DFT results

1. Sr6AsP3 (P21/c): r2SCAN+rVV10 shifted to the HSE06 gap refractive index at 589 nm in a direction 4° from the a axis 3.12, refractive index approximately perpendicular to (001) at a wavelength of 589 nm 3.21, refractive index along the b axis at 589 nm 3.28
2. orthorhombic perovskite cesium calcium iodide: r2SCAN shifted to the HSE06 gap + spin-orbit coupling na(589 nm) 1.90, refractive index along the b axis at 589 nm 1.90, c-axis refractive index at 589 nm 1.89
3. F6 K1 Na1 Pb2 (P21/c, no. 14): r2SCAN shifted to the HSE06 gap n(589 nm) at 21° from c 1.66, refractive index along the b axis at 589 nm 1.69, refractive index at 589 nm in a direction 14° from the a axis 1.69
4. Cr1 F8 Rb2 (C2/m, no. 12): r2SCAN shifted to the HSE06 gap refractive index along the b axis at 589 nm 1.54
5. Cl2 Eu1 H2 Sr1 (P4mm, no. 99): r2SCAN shifted to the HSE06 gap ordinary refractive index at 589 nm 1.93, c-axis refractive index at 589 nm 1.90
6. Rb2SrCeTe4 (P2/m): r2SCAN+rVV10 shifted to the HSE06 gap refractive index (589 nm, nearly ⊥ bc plane) 2.78, n(589 nm) at 5° from c 2.82, refractive index along the b axis at 589 nm 3.23
7. Ge1 Ir1 S1 (P21/c, no. 14): r2SCAN shifted to the HSE06 gap n(589 nm) at 3° from c 4.21, refractive index (589 nm, nearly ⊥ bc plane) 4.43, refractive index along the b axis at 589 nm 4.65
8. Cl4 Gd4 Os1 (C2/c, no. 15): r2SCAN+rVV10 shifted to the HSE06 gap refractive index at 589 nm in a direction 13° from the a axis 3.14, refractive index along the b axis at 589 nm 3.30, n(589 nm) at 12° from c 3.96
9. Br4 Cs3 I3 Pb2 (Immm, no. 71): r2SCAN shifted to the HSE06 gap + spin-orbit coupling na(589 nm) 2.27, refractive index along the b axis at 589 nm 2.74, c-axis refractive index at 589 nm 2.26
10. Br5 Nd1 Y1 (P21/m, no. 11): r2SCAN+rVV10 shifted to the HSE06 gap refractive index at 589 nm in a direction 20° from the a axis 1.87, refractive index along the b axis at 589 nm 2.14, n(589 nm) at 20° from c 2.30
11. Cl8 K2 Po1 (C2/m, no. 12): r2SCAN shifted to the HSE06 gap + spin-orbit coupling refractive index along the b axis at 589 nm 1.83, refractive index at 589 nm in a direction 24° from the a axis 1.84, n(589 nm) at 49° from c 2.12
12. Au4 Co1 Cu5 (P3m1, no. 156): DFT (PBEsol) (remark: doubtful: two programs disagree under PBEsol) refractive index at 589 nm 1.567, refractive index at 193 nm 1.140
13. Ag3 K1 O2 (Ibam, no. 72): r2SCAN shifted to the HSE06 gap na(589 nm) 2.36, refractive index along the b axis at 589 nm 2.41, c-axis refractive index at 589 nm 2.49
14. K3YPu2Te6 (C2/m): r2SCAN+rVV10 shifted to the HSE06 gap refractive index n for 589 nm light polarised normal to (001) 2.38, na(589 nm) 2.72, refractive index along the b axis at 589 nm 2.81
15. Cr3 Mn1 O24 P6 (P1, no. 1): r2SCAN+U shifted to the HSE06 gap refractive index at 589 nm in a direction 9° from the a axis 1.66, principal refractive index at 589 nm (36° from b) 1.40, refractive index approximately perpendicular to (001) at a wavelength of 589 nm 1.94
16. O5 S1 Sb1 (P-1, no. 2): r2SCAN shifted to the HSE06 gap refractive index at 589 nm in a direction 35° from the a axis 1.85, principal refractive index at 589 nm (38° from b) 1.89, n(589 nm) at 5° from c 2.31
17. C8H14N4NiO8 (C2/c, no. 15): r2SCAN+rVV10 shifted to the HSE06 gap refractive index along the b axis at 589 nm 1.60, refractive index at 589 nm in a direction 17° from the a axis 1.77, n(589 nm) at 36° from c 1.98
18. Hf2 Mn4 Nb1 Ta1 (P4/mmm, no. 123), 1 + 1 superlattice: DFT (r2SCAN) (remark: doubtful: two programs disagree under PBEsol) refractive index at 589 nm 4.808, extinction coefficient at 589 nm 2.907, extinction coefficient at 193 nm 2.905
19. Mn1 Na6 O4 (P63mc, no. 186): r2SCAN+U shifted to the HSE06 gap ordinary refractive index at 589 nm 1.90, c-axis refractive index at 589 nm 1.84
20. Gd2 O1 S2 (P21/c, no. 14): r2SCAN shifted to the HSE06 gap refractive index at 589 nm in a direction 43° from the a axis 2.46, refractive index along the b axis at 589 nm 2.53, n(589 nm) at 34° from c 2.54
21. ZnTc2O8 (P-3m1): r2SCAN+rVV10 shifted to the HSE06 gap ordinary refractive index at 589 nm 2.14, c-axis refractive index at 589 nm 2.15
22. Ag1 F7 Ir1 (Pnma, no. 62): r2SCAN shifted to the HSE06 gap na(589 nm) 6.03, refractive index along the b axis at 589 nm 1.70, c-axis refractive index at 589 nm 1.17
23. Cs2Li2FeO4 (P-1): r2SCAN+U shifted to the HSE06 gap refractive index at 589 nm in a direction 27° from the a axis 1.85, principal refractive index at 589 nm (25° from b) 2.05, n(589 nm) at 15° from c 2.07
24. C10H24Br3HgN (P-1, no. 2): r2SCAN+rVV10 shifted to the HSE06 gap refractive index (589 nm, nearly ⊥ bc plane) 1.72, n(589 nm) at 43° from c 1.76, principal refractive index at 589 nm (30° from b) 1.79